Calculated properties

## TbFe2B2 (I4/mmm)
r2SCAN results
formation energy relative to the convex hull: 51 meV per atom
Fermi-level density of states: 0.42 per eV per atom
γ$_{bare}$: 4.95 mJ/(mol K²)
D$_{calc}$: 8.03 g cm⁻³
μ$_{net}$ without 4f moments: 0.00 μB per formula unit

## RhIr$_{2}$Ga$_{4}$ (I4/mmm)
r2SCAN results
formation energy relative to the convex hull: 103 meV per atom
cohesion energy: 4.90 eV per atom
Fermi-level density of states: 0.39 per eV per atom
γ$_{bare}$: 6.37 mJ/(mol K²)
D$_{calc}$: 11.98 g cm⁻³
formation energy per atom including spin-orbit coupling: -0.447 eV per atom